First-principles data

| Crystal | Space group | Case | Method | Remark | Result |
|---|---|---|---|---|---|
| PtPd3 | P-6m2 | - | PBEsol | - | resistivity from phonons at 300 K (in the basal plane) 15.71 μΩ cm; resistivity from phonons at 300 K (along c) 26.22 μΩ cm; electron-phonon coupling constant λ 0.603; electrons' mean free path at 300 K 3.569 nm |
| ScHfRuRh | F-43m | - | r2SCAN | - | bulk modulus 179 GPa |
| Zr2Pt2InSb | I-42d | - | r2SCAN | - | bulk over shear modulus 2.17; longitudinal sound speed 4.71 km/s; transverse sound speed 2.52 km/s; mean sound speed 2.81 km/s; Debye temperature 300 K; minimum lattice thermal conductivity 0.70 W/(m K) |
| SnGe3 | P-4m2 | dilute Ga impurity | r2SCAN | it replaces Ge | heat of solution at saturation -0.15 eV; change of volume -0.9 Å³ per solute atom |
| TiNbSe5 | P-1 | - | r²SCAN+rVV10 | - | barrier to sliding 4.29 meV/Å²; barrier to sliding, at the harder gap if there are two 4.29 meV/Å² |
| Ho3ScO6 | R-3 | at T = 600 K | r2SCAN | - | lattice thermal conductivity (a) 6.0 W/(m K); lattice thermal conductivity (b) 6.0 W/(m K); lattice thermal conductivity (c) 5.3 W/(m K) |
| PdNi3GeSi | P3m1 | (11-20) surface, 7.9 Å film | HSEsol | - | theoretical band gap 0.00 eV |
| Ta3ZnC2 | P63/mmc | - | r2SCAN | - | nearest neighbours (Ta–C) 2.15 Å; nearest neighbours (Ta–Zn) 2.83 Å |